DFT results

formula & symmetry & case & theory & remark & defect formation energy [eV] \\
\hline
Hg2O13Ta2Ti3 & C2/c, monoclinic & neutral O-site vacancy, oxygen-rich environment & r2SCAN+U & - & 0.80 \\
Ho5Pt2Te2 & Cmce & neutral Pt vacancy, Pt-rich & r²SCAN & - & 4.07 \\
AgMgSrZn & R3m, rhombohedral & neutral Mg antisite on the Ag site, pure-element reservoirs, 32-atom supercell & WC & doubtful: it includes the strain energy of another functional's geometry & 0.60 \\
Ga5Pd & I4/mcm, tetragonal & neutral Ga antisite on the Pd site, supercell of 24 atoms, under palladium-rich conditions & PBEsol & doubtful & 2.67 \\
Pt4S10Sn & C2/m, monoclinic & neutral S-site vacancy (site 4 of 5), pure-element reservoirs, 30-atom supercell & r2SCAN+D3(BJ)+SOC & doubtful: it includes the strain energy of another functional's geometry & 2.39 \\
Ca2GaP3Pt7 & I-4m2, tetragonal & neutral interstitial O, pure-element reservoirs, 26-atom supercell & r2SCAN+D3(BJ)-ATM & - & -1.87 \\
HfRhSn & P-62c, hexagonal & neutral interstitial O, pure-element reservoirs, 36-atom supercell & SCAN & doubtful: it includes the strain energy of another functional's geometry & -3.31 \\
AlFeO5Ti & Cmc2_1, orthorhombic & neutral O-site vacancy, oxygen-rich environment & r2SCAN+U & - & 3.50 \\
CGe3Si4 & Pmm2, orthorhombic & neutral Si-site vacancy (next to 4 Ge), pure-element reservoirs, 32-atom supercell & PET-MAD-S 1.6 (machine-learned potential) & - & 2.23 \\
NiO4V & C2/m, monoclinic & neutral O-site vacancy, oxygen-rich environment & r²SCAN & - & 0.79 \\
CoIn8 & P31m, trigonal & neutral In-site vacancy (next to 2 Co and 8 In), supercell of 27 atoms, under indium-rich conditions & HSE06 & doubtful: it includes the strain energy of another functional's geometry & 0.89 \\
LaPt8Sr3 & Cm, monoclinic & neutral Pt-site vacancy (site 1 of 4), pure-element reservoirs, 36-atom supercell & HSE06 & doubtful: it includes the strain energy of another functional's geometry & 2.32 \\
N2PtY2 & I4/mmm, tetragonal & neutral N-site vacancy, pure-element reservoirs, 25-atom supercell & PBEsol & - & 2.32 \\
CdMgO6Ti2 & R3, rhombohedral & neutral O-site vacancy, oxygen-rich environment & r²SCAN & - & 4.93 \\
RuIr7 & Fm-3m & neutral Ru-on-Ir antisite (next to 12 Ir), 32-atom cell, Ir-rich & r²SCAN & - & -0.08 \\
Ca5Ge2N6 & C2/m, monoclinic & neutral Ca-site vacancy, Wyckoff position 4h (0, 0.25, 0.5), in the Ca-rich limit & r²SCAN & - & 5.37 \\
MgOSr3 & Pm-3m, cubic & neutral Sr-site vacancy, pure-element reservoirs, 40-atom supercell & LAK & doubtful: it includes the strain energy of another functional's geometry & 1.25 \\
PtTa3 & Pm-3n, cubic & neutral interstitial O, supercell of 32 atoms, under tantalum-rich conditions & optPBE-vdW & doubtful: it includes the strain energy of another functional's geometry & -2.19 \\
monoclinic MoO6Y2 & - & neutral O-site vacancy, 8f (0.07, 0.24, 0.58), under oxygen-rich growth conditions & r²SCAN & - & 4.59 \\
CoGe3La & I4mm, tetragonal & neutral Ge-site vacancy, Wyckoff 2a, (x, y, z) = (0, 0, 0.57), Ge-rich chemical potentials & r²SCAN & - & 1.71 \\
Ti5Si3O & P63/mcm & neutral N interstitial, 36-atom cell, from the pure elements & PBEsol & - & -0.20 \\
ordered Mg0.25Zn0.75Se & I-42m, tetragonal & neutral Se-site vacancy, selenium-rich environment & r²SCAN & - & 3.94 \\
AlF5Mn & Cmcm, orthorhombic & neutral Al-site vacancy, aluminum-rich environment & r2SCAN+U & - & 11.92 \\
YbRh2 & Fd-3m & neutral Rh-on-Yb antisite, 24-atom cell, Yb-rich & HSE06 & doubtful: it includes the strain energy of another functional's geometry & 0.72 \\